Calculated properties

## O'3-sodium nickel oxide (C2/m)
r2SCAN meta-GGA results
cell volume V: 77.96 Å³
number of atoms in the cell: 8

## BeCu2Cl4 (I-42m)
PBEsol+U results
cell volume V: 274.3 Å³
number of formula units Z: 2

## hexagonal C1 In1 Mn1 Ti1 (P6_3mc)
HSE03 results
cell volume V: 120.1 Å³
number of atoms in the cell: 8

## tetragonal C2 Nb1 Si1 (P-4m2)
DFT (PBE) results
cell volume V (4 atoms): 49.92 Å³

## zinc-blende ZnS (F-43m)
SevenNet-0 (machine-learned potential) results
cell volume V: 162.0 Å³
number of atoms in the cell: 8
volume per atom: 20.25 Å³

## tetragonal Al1 Nb1 O6 Sn1 (P4_2nm)
SCAN results
cell volume V (Z = 2): 194.6 Å³

## Cd2Zn2S3Se (Pm)
Stillinger-Weber (force field) results
cell volume V (8 atoms): 183.1 Å³

## rhombohedral Bi2 S3 Sb2 Te3 (R-3m)
r2SCAN+D3(BJ) results
cell volume V (hexagonal axes, 30 atoms): 876.5 Å³

## davemaoite (calcium metasilicate) (Pm-3m)
WC results
cell volume V (5 atoms): 46.12 Å³

## tetragonal O6 Pb1 Sr2 Ti1 (P4/mmm)
DFT (PBE) results
cell volume V (Z = 1): 139.9 Å³

## cubic Cu1 Sb2 (Pa-3)
DFT (PBEsol) results
cell volume V (12 atoms): 258.7 Å³
volume per atom: 21.56 Å³

## Fe6AlGe (P4/mmm)
PET-OMat-S (machine-learned potential) results
cell volume V (8 atoms): 96.88 Å³

## orthorhombic Nb1 Pd1 Ti1 Zr1 (Cmm2)
DFT (PBEsol) results
cell volume V (Z = 2): 138.8 Å³

## KRuF6 (R-3)
HISS results
cell volume V (hexagonal axes, 24 atoms): 546.5 Å³

## orthorhombic Hg3 La2 Mg4 Zn1 (Amm2)
PET-OMat-S (machine-learned potential) results
cell volume V: 502.4 Å³
number of formula units Z: 2

## hexagonal vanadium monoselenide (VSe) (P6_3/mmc)
MACE-MPA-0 (machine-learned potential) results
remark: not the ground state
cell volume V (Z = 2): 71.74 Å³

## monoclinic Ge1 Si5 Ta2 W1 (C2)
PET-OMat-S (machine-learned potential) results
cell volume V: 263.2 Å³
number of atoms in the cell: 18

## rhombohedral Al4 Ga1 Tl3 (R-3m)
MACE-MPA-0 (machine-learned potential) results
cell volume V (hexagonal axes, 24 atoms): 552.0 Å³

## LaPtGa2 (Cmcm)
PET-MAD-S 1.6 (machine-learned potential) results
cell volume V (16 atoms): 343.4 Å³

## monoclinic Cd2 In1 Li1 Se4 (Cm)
HSEsol results
cell volume V: 428.3 Å³
number of atoms in the cell: 16

## tetragonal Cu2 F3 Rb1 S2 Si1 (P-4)
HSE06 hybrid DFT results
cell volume V: 450.7 Å³
number of atoms in the cell: 18

## monoclinic B18 C1 Si4 Y1 (C2/m)
r2SCAN meta-GGA results
cell volume V (96 atoms): 935.0 Å³

## rhombohedral Cu3 Te2 (R32)
PET-OMat-S (machine-learned potential) results
cell volume V (hexagonal axes): 299.5 Å³
number of atoms in the cell: 15

## sulvanite Cu3VS4
vdW-DF-cx results
cell volume V: 151.4 Å³
number of atoms in the cell: 8